DFT results

[PBEsol] CdS (P63/mmc, hexagonal): unit cell volume (Z = 2) = 80.50 Å³
[HSE06] β-SiB3: unit cell volume = 647.0 Å³, number of formula units Z = 16
[r2SCAN+D3(BJ)] BiAs2SbSe2Te4 (Pm, monoclinic): cell volume V (20 atoms) = 584.7 Å³
[BEEF-vdW] LaAuTe2 (Pnnm, orthorhombic): cell volume = 287.7 Å³, number of atoms in the cell = 8, volume per atom = 35.97 Å³
[r2SCAN] Cs4Pr2Se3S4 (P2, monoclinic): cell volume V = 439.8 Å³, number of atoms in the cell = 13
[PBE+D3] K2Ce(PO4)2 (I41/amd, tetragonal): cell volume (Z = 4) = 840.3 Å³
[r2SCAN+rVV10] InMnF3 (Ama2) (remark: not the ground state; doubtful: it relaxed to a cell whose proportions differ from the given one's by over 8%): unit-cell volume (20 atoms) = 344.1 Å³
[HSE06] LBO (LiB3O5): unit-cell volume (36 atoms) = 321.5 Å³, volume per atom = 8.930 Å³
[r2SCAN] TiOBr (Pmmn, orthorhombic): unit cell volume (6 atoms) = 116.4 Å³
[r2SCAN+rVV10] FeBr2 (R-3m, rhombohedral): unit cell volume (hexagonal axes, Z = 3) = 225.2 Å³, volume per atom = 25.02 Å³
[PBEsol] La2PtCuN (P4/mmm): volume of the unit cell = 97.16 Å³, number of formula units Z = 1
[PBEsol] B2 AgCd: unit-cell volume = 36.36 Å³, number of formula units Z = 1, volume per atom = 18.18 Å³
[r2SCAN+rVV10] Sc2Cu4SiGeC2 (Amm2, orthorhombic): cell volume V = 264.5 Å³, number of atoms in the cell = 20
[r2SCAN] NdCu4Ag (F-43m, cubic): unit cell volume (24 atoms) = 370.8 Å³
[PBEsol] Ir2Rh3Pt2 (C2/m, monoclinic): cell volume = 197.0 Å³, number of atoms in the cell = 14
[MACE-MPA-0+D3(BJ) (machine-learned potential)] B3N2P (Cm, monoclinic) (remark: doubtful: it relaxed to a cell whose proportions differ from the given one's by over 8%): unit cell volume = 180.2 Å³, number of formula units Z = 4
[PET-OMat-S (machine-learned potential)] Cs2NiF5 (P4/mmm, tetragonal): unit cell volume = 174.4 Å³, number of atoms in the cell = 8
[MACE-MPA-0 (machine-learned potential)] Ti5Pb (Cmmm, orthorhombic) (remark: doubtful: it relaxed to a cell whose proportions differ from the given one's by over 8%): volume of the conventional unit cell (Z = 2) = 220.0 Å³, volume per atom = 18.33 Å³
[r2SCAN] LaAu2AlSi (P4/nmm): unit cell volume = 201.4 Å³, number of formula units Z = 2
[MACE-MPA-0 (machine-learned potential)] BaNi2GaSi (I4mm, tetragonal): unit cell volume = 205.5 Å³, number of formula units Z = 2
[SevenNet-l3i5 (machine-learned potential)] HfTaTi4 (C2/m, monoclinic): unit cell volume (12 atoms) = 219.4 Å³
[HSE06] Pb4SbBr5 (C2/m, monoclinic): unit cell volume = 768.8 Å³, number of formula units Z = 2, volume per atom = 38.44 Å³
[r2SCAN] V2Ga (I4/mmm, tetragonal): unit cell volume = 82.33 Å³, number of atoms in the cell = 6
[PBEsol] AuSn (Pm-3m, cubic): volume of the conventional unit cell (Z = 1) = 42.25 Å³
[GFN1-xTB (tight binding)] wurtzite InAs (P63mc, hexagonal): unit cell volume = 112.4 Å³, number of atoms in the cell = 4
[r2SCAN] ScZr6Ti2 (C2/c): unit cell volume = 801.4 Å³, number of formula units Z = 4
[AM05] Sc3Pt2Au (P-3m1, trigonal): unit-cell volume (6 atoms) = 107.0 Å³, volume per atom = 17.83 Å³
[rev-vdW-DF2] SnSe (P63/mmc, hexagonal): unit-cell volume = 110.7 Å³, number of formula units Z = 2
[PBEsol] La4Ag2PbGa (R-3m, rhombohedral): unit cell volume (hexagonal axes) = 657.8 Å³, number of atoms in the cell = 24
[r2SCAN+U] Sr2CuUO6 (P2/m, monoclinic): volume of the unit cell = 137.4 Å³, number of formula units Z = 1
[HSE06] Ti4TaCrGe4 (P3m1) (remark: doubtful): unit cell volume (10 atoms) = 184.0 Å³
[r2SCAN] LaYSc (P3m1, trigonal): volume of the conventional unit cell (3 atoms) = 94.32 Å³